Calculated properties

| Crystal | Space group | Method | Remark | net magnetic moment per f.u. [μB] |
|---|---|---|---|---|
| SrY2Al2O7 | I4/mmm | r2SCANh | - | 0.00 |
| gadolinium lutetium titanium oxide (Gd3LuTi4O14) | C2 | r2SCAN | the magnetic order is undecided | 7.00 |
| yttrium cobalt gold oxide (YCo4Au3O12) | Im-3 | r2SCAN+U | - | 0.00 |
| OsSbS | P21/c | r2SCAN | - | 0.00 |
| manganese cadmium selenide (MnCd3Se4) | P-42m | HISS | - | 0.00 |
| ytterbium iron germanide (YbFe4Ge2) | P42/mnm | BEEF-vdW | 4f moments left out | 4.64 |
| Mn-Co compound MnCo3 | I4/mmm | r2SCAN | - | 9.06 |
| MnVB6 | Cm | PBEsol | another spin order may be lower | 0.70 |
| InAlSiO4 | Pnma | r2SCAN+rVV10 | - | 0.00 |
| cadmium aluminum telluride (CdAl2Te4) | I-42m | HSE06+D3 | - | 0.00 |
| Y-Zn-Pb-Bi compound Y2ZnPbBi | P63/mmc | r2SCAN | - | 0.00 |
| BiCdO2I | Cmcm | r2SCAN+rVV10 | - | 0.00 |
| Ca3CdO4 | Cmmm | HSE06+D3 | - | 0.00 |
| sodium tin molybdenum selenide (NaSn30MoSe32) | Cm | r2SCAN+rVV10 | the magnetic order is undecided | 3.00 |
| SrAg2SnO4 | I4/mmm | r2SCAN | - | 0.00 |
| barium palladium platinum silicide (Ba4PdPt3Si4) | R3 | PBEsol | - | 0.00 |
| chloryl fluoride | P212121 | r2SCAN+D4 | - | 0.00 |
| Na2CoGeO4 | Pc | r2SCAN+U | the magnetic order is undecided | 3.00 |
| indium gallium vanadium oxide (InGaV2O6) | C2/m | r2SCAN+U | the magnetic order is undecided | 1.0 |
| niobium vanadium sulfide (NbV2S6) | P-31m | LDA+SOC | another spin order may be lower | 0.95 |
| calcium copper zinc oxide (Ca7CuZn8O16) | Pmn21 | r2SCANh | the magnetic order is undecided | 1.00 |
| Fe-Co-Pt compound FeCo2Pt | P2/m | revPBE | another spin order may be lower | 6.45 |
| magnesium zinc selenide (Mg3ZnSe4) | Pmn21 | r2SCAN | - | 0.00 |
| Y16C7BiS8 | P-1 | HSE06 | - | 0.00 |